{"compound": "Zr6Ir7Ga16", "space_group": "Fm-3m", "method": "DFT-r2SCAN", "remark": "has imaginary modes", "most imaginary phonon frequency [cm-1]": -59, "highest phonon frequency [cm-1]": 272}
{"compound": "Heusler Au2TiIn", "method": "DFT-r2SCAN", "remark": "has imaginary modes", "most imaginary phonon frequency [cm-1]": -15, "highest phonon frequency [cm-1]": 206}
{"compound": "Ag3SbSe4", "space_group": "I-42m", "method": "r²SCAN+rVV10", "remark": "has imaginary modes", "most imaginary phonon frequency [cm-1]": -17}
{"compound": "SeS2", "space_group": "C2", "method": "r²SCAN+rVV10", "remark": "has imaginary modes", "most imaginary phonon frequency [cm-1]": -25, "highest phonon frequency [cm-1]": 447}